First-principles data

Crystal & Symmetry & Method & Result \\
\hline
Hg2SeTe & R3m & WC & unit-cell volume (hexagonal axes) 385.1 Å³; number of formula units Z 3; volume per atom 32.09 Å³ \\
SbNbO$_{4}$ & P2$_{1}$/c & PBEsol & unit-cell volume (Z = 4) 325.8 Å³ \\
VO$_{2}$ (vanadium(IV) oxide) & P2$_{1}$/c & r2SCAN & unit-cell volume 131.8 Å³; number of atoms in the cell 12 \\
Tl$_{2}$Hg$_{3}$Se$_{4}$ & Pbcn & r2SCAN+rVV10 & unit-cell volume (36 atoms) 1017 Å³; volume per atom 28.25 Å³ \\